Calculated properties

Hf2Al(112) [I4/mcm] by r²SCAN → surface energy 2.0 J/m²
Mg5Au4Ga [P4/mmm] by r²SCAN → interband ε2 (3 eV) 3.4, interband ε2 (5 eV) 2.6
ordered Sr1.5Ca0.5NpN3 [C2/m] by r²SCAN → volume 16 Å³ per atom
ZrTiO4 [P2/c] by r²SCAN → elastic constant (C11) 446 GPa, elastic constant (C12) 126 GPa, elastic constant (C13) 155 GPa, elastic constant (C22) 219 GPa, elastic constant (C23) 146 GPa, elastic constant (C33) 442 GPa
RuAsTe [P2_1/c] by r²SCAN → elastic constant (C11) 246 GPa, elastic constant (C12) 65.4 GPa, elastic constant (C13) 65.2 GPa, elastic constant (C22) 306 GPa, elastic constant (C23) 57.4 GPa, elastic constant (C33) 260 GPa
Ba2SrWO6 [R-3] by r²SCAN → mean electron effective mass 0.89 electron masses
RbTmSnBr6 [P312] by r²SCAN+rVV10 → formation energy -1.7 eV per atom
NdNi2Si2 [I4/mmm] by r²SCAN → shear modulus 75.3 GPa, Young's modulus 191 GPa, Poisson ratio 0.27, density 6.76 g/cm³, hydrostatic bulk modulus 136 GPa, universal anisotropy index 0.23
Na4Lu(CO3)3F [Cc] by r²SCAN → calculated band gap 5.3 eV
InTi3N3 [P4/mmm] by r²SCAN → net magnetic moment 0.0 μB per atom
CdGaON [Pca2_1] by HSE06 with spin–orbit coupling → undoped Seebeck coefficient with scattering by density of states (900 K) -905 μV/K
Tb6FeBi2 [P-62m] by r²SCAN+rVV10 → largest spin moment within a sphere without 4f moments 2.68 μB